r2SCAN+SOC gives Hf6Co7Ga16 (#225) a spin-only magnetisation of 0.12 T.

r2SCAN+SOC gives RbPbVBr6 (#5) a spin-only magnetisation of 0.07 T.

r2SCAN+SOC gives NiCr2Te4 (Fd-3m) a spin-only magnetisation of 0.35 T.

r2SCAN+SOC predicts that CrFeRh6 (#123) has a spin-only magnetisation of 0.25 T.

When Co3B (Pnma) is measured, the saturation moment per atom is 0.84 μB (printed per 3d atom). r2SCAN+SOC gives tricobalt boride (Co3B) (#62) a spin-only magnetisation of 1.33 T.

r2SCAN+SOC gives NbMnPd6 (P4/mmm) a spin-only magnetisation of 0.45 T.

r2SCAN+SOC gives Ni6CuZn (#187) a spin-only magnetisation of 0.43 T.

r2SCAN+SOC gives AlVF6 (R-3) a spin-only magnetisation of 0.25 T.

r2SCAN+SOC gives BaVS3 (Cc) a spin-only magnetisation of 0.10 T.

r2SCAN+SOC gives YScCo2Ge2 (#164) a spin-only magnetisation of 0.25 T.

r2SCAN+SOC predicts that Mg3HfFe8 (#160) has a spin-only magnetisation of 1.23 T.

r2SCAN+SOC predicts that Fe3Ni12Al (#123) has a spin-only magnetisation of 1.14 T.

r2SCAN+SOC gives CrTiWO6 (#102) a spin-only magnetisation of 0.49 T.

r2SCAN+SOC predicts that Cr4Ni15Ga (#123) has a spin-only magnetisation of 0.42 T.

r2SCAN+SOC gives CoNi4Rh4 (I4/mmm) a spin-only magnetisation of 0.91 T.

r2SCAN+SOC predicts that CaVRh2 (#123) has a spin-only magnetisation of 0.14 T.